hafnium triselenide (HfSe3) [P21/m], T = 600 K by r²SCAN+rVV10 → median speed (heat carriers along the best direction) 1.9 km/s, median lifetime (heat carriers along the best direction) 7.7 ps